Task: estimate the r2SCAN+rVV10 result for monolayer MoS2 in contact with AuAl2 (111).
Answer: ideal work of separation (unrelaxed) 0.724 J m⁻², sheet-to-surface distance 2.38 Å and contact work function 4.445 eV

Task: estimate the r2SCAN+rVV10 result for monolayer BiOCl in contact with NiTe2.
Answer: ideal work of separation (unrelaxed) 0.230 J m⁻², sheet-to-surface distance 3.39 Å, contact work function 4.66 eV and vacuum level shift on adding the 2D layer -0.00636 eV

Task: estimate the r2SCAN+rVV10 result for monolayer ZrS2 on Y(0001) (remark: the sheet didn't stay whole).
Answer: ideal work of separation (unrelaxed) 3.21 J m⁻², sheet-to-surface distance 1.68 Å, contact work function 3.32 eV and vacuum level shift on adding the 2D layer 2.15 eV

Q: What does r2SCAN+rVV10 give for monolayer HfSe2 in contact with Sn (101)?
A: The ideal work of separation (unrelaxed) is 0.389 J m⁻², the sheet-to-surface distance is 3.09 Å, the contact work function is 4.17 eV and the vacuum level shift on adding the 2D layer is 0.759 eV.

Q: What does r2SCAN+rVV10 give for monolayer GaS on Td-WTe2?
A: The ideal work of separation (unrelaxed) is 0.254 J m⁻², the sheet-to-surface distance is 3.27 Å, the contact work function is 4.73 eV and the vacuum level shift on adding the 2D layer is -0.0180 eV.

Q: What does r2SCAN+rVV10 give for monolayer HfSe2 on HfTe2?
A: The ideal work of separation (unrelaxed) is 0.242 J m⁻², the sheet-to-surface distance is 3.544 Å, the contact work function is 4.829 eV and the vacuum level shift on adding the 2D layer is 0.190 eV.

Task: estimate the r2SCAN+rVV10 result for monolayer ZrNCl in contact with Pt3Sn (111).
Answer: ideal work of separation (unrelaxed) 0.325 J m⁻², sheet-to-surface distance 3.50 Å, contact work function 5.165 eV and vacuum level shift on adding the 2D layer -0.263 eV

Task: estimate the r2SCAN+rVV10 result for monolayer α-In2Se3 (octahedral In down) in contact with 1T-TaSe2.
Answer: ideal work of separation (unrelaxed) 0.276 J m⁻², sheet-to-surface distance 3.367 Å, contact work function 4.833 eV and vacuum level shift on adding the 2D layer -0.856 eV

Task: estimate the r2SCAN+rVV10 result for monolayer HfS2 in contact with CuZn (110).
Answer: ideal work of separation (unrelaxed) 0.488 J m⁻², sheet-to-surface distance 2.761 Å, contact work function 4.776 eV and vacuum level shift on adding the 2D layer 0.334 eV

Q: What does r2SCAN+rVV10 give for monolayer WS2 on TaN(110)?
A: The ideal work of separation (unrelaxed) is 1.35 J m⁻², the sheet-to-surface distance is 2.51 Å, the contact work function is 4.36 eV and the vacuum level shift on adding the 2D layer is -0.0457 eV.

Task: estimate the r2SCAN+rVV10 result for monolayer PbI2 on graphite.
Answer: ideal work of separation (unrelaxed) 0.219 J m⁻², contact work function 4.276 eV and vacuum level shift on adding the 2D layer 0.096 eV

Q: What does r2SCAN+rVV10 give for monolayer ZrSe2 in contact with W (110) (remark: the sheet didn't stay whole)?
A: The ideal work of separation (unrelaxed) is 2.183 J m⁻², the sheet-to-surface distance is 2.242 Å, the contact work function is 4.919 eV and the vacuum level shift on adding the 2D layer is -0.029 eV.

Q: What does r2SCAN+rVV10 give for monolayer TiS3 in contact with Ca2N (remark: the sheet didn't stay whole)?
A: The ideal work of separation (unrelaxed) is 3.029 J m⁻², the sheet-to-surface distance is 2.372 Å, the contact work function is 3.604 eV and the vacuum level shift on adding the 2D layer is 1.422 eV.

Q: What does r2SCAN+rVV10 give for monolayer HfS2 in contact with NbN (100)?
A: The ideal work of separation (unrelaxed) is 1.63 J m⁻², the sheet-to-surface distance is 2.59 Å, the contact work function is 3.14 eV and the vacuum level shift on adding the 2D layer is 1.85 eV.

Q: What does r2SCAN+rVV10 give for monolayer ZrSe3 in contact with graphite?
A: The ideal work of separation (unrelaxed) is 0.299 J m⁻², the sheet-to-surface distance is 3.523 Å, the contact work function is 4.524 eV and the vacuum level shift on adding the 2D layer is 0.397 eV.

Q: What does r2SCAN+rVV10 give for monolayer Sb2Te3 on Pb(111)?
A: The ideal work of separation (unrelaxed) is 0.434 J m⁻², the sheet-to-surface distance is 3.22 Å, the contact work function is 3.88 eV and the vacuum level shift on adding the 2D layer is 0.354 eV.

Task: estimate the r2SCAN+rVV10 result for monolayer TiS3 in contact with VSe2.
Answer: ideal work of separation (unrelaxed) 0.306 J m⁻², sheet-to-surface distance 3.379 Å, contact work function 5.189 eV and vacuum level shift on adding the 2D layer 0.012 eV

Task: estimate the r2SCAN+rVV10 result for monolayer SnSe in contact with Ag (111).
Answer: ideal work of separation (unrelaxed) 0.865 J m⁻², sheet-to-surface distance 2.73 Å, contact work function 4.53 eV and vacuum level shift on adding the 2D layer -0.396 eV

Task: estimate the r2SCAN+rVV10 result for monolayer MoSSe (S side down) in contact with Pt (111).
Answer: ideal work of separation (unrelaxed) 1.229 J m⁻², sheet-to-surface distance 2.338 Å, contact work function 5.805 eV and vacuum level shift on adding the 2D layer -1.411 eV

Q: What does r2SCAN+rVV10 give for monolayer α-In2Se3 (octahedral In down) in contact with Pb (111)?
A: The ideal work of separation (unrelaxed) is 0.550 J m⁻², the sheet-to-surface distance is 3.04 Å and the contact work function is 3.86 eV.

Q: What does r2SCAN+rVV10 give for monolayer α-In2Se3 (tetrahedral In down) in contact with Ir (111)?
A: The ideal work of separation (unrelaxed) is 0.966 J m⁻², the sheet-to-surface distance is 2.39 Å, the contact work function is 5.64 eV and the vacuum level shift on adding the 2D layer is 0.328 eV.

Q: What does r2SCAN+rVV10 give for monolayer phosphorene in contact with Y (0001) (remark: the sheet didn't stay whole)?
A: The ideal work of separation (unrelaxed) is 3.880 J m⁻², the sheet-to-surface distance is 2.087 Å, the contact work function is 3.346 eV and the vacuum level shift on adding the 2D layer is 1.165 eV.

Task: estimate the r2SCAN+rVV10 result for monolayer MoTe2 on Rh(111).
Answer: ideal work of separation (unrelaxed) 1.693 J m⁻², sheet-to-surface distance 2.404 Å, contact work function 5.243 eV and vacuum level shift on adding the 2D layer -0.830 eV

Q: What does r2SCAN+rVV10 give for monolayer SnS2 in contact with Ti (0001) (remark: the sheet didn't stay whole)?
A: The ideal work of separation (unrelaxed) is 9.192 J m⁻², the sheet-to-surface distance is 1.521 Å, the contact work function is 4.681 eV and the vacuum level shift on adding the 2D layer is 1.395 eV.